DFT results

TaSi5Ge6 (space group Pmm2, No. 25) by PBEsol => volume of the conventional unit cell (12 atoms) 263.0 Å³
Pt2SbSe3 (space group P-3m1) by r2SCAN => volume of the conventional unit cell (Z = 2) 258.4 Å³, volume per atom 21.53 Å³
W2AlN (space group P63/mmc) by PBE => volume of the conventional unit cell 103.0 Å³, number of atoms in the cell 8, volume per atom 12.87 Å³
ScH2F (space group P4/mmm) by PW91 => volume of the conventional unit cell (Z = 1) 61.14 Å³, volume per atom 15.28 Å³
Sn3SeTe2 (space group C2/c, No. 15) by PET-OMat-S (machine-learned potential) => volume of the conventional unit cell 747.0 Å³, number of formula units Z 4, volume per atom 31.12 Å³
yttrium scandium aluminum nitride (Y3Sc2AlN6) (space group P3m1, No. 156) by PBEsol => volume of the conventional unit cell 147.0 Å³, number of atoms in the cell 12
ZnGePSb (space group Pmm2, No. 25) by PBE => volume of the conventional unit cell (4 atoms) 99.41 Å³
MgHg3S2Se2 (space group R-3m, No. 166) by PET-OMAD-S (machine-learned potential) => volume of the conventional unit cell (hexagonal axes, 24 atoms) 500.1 Å³